First-principles data

We ran DFT (r2SCAN) on a (010)-oriented surface of Ga4GeS7 (space group Pc) (terminated by GaS over Ge, from the bulk band edges) and found that its surface ionization potential is 6.25 eV.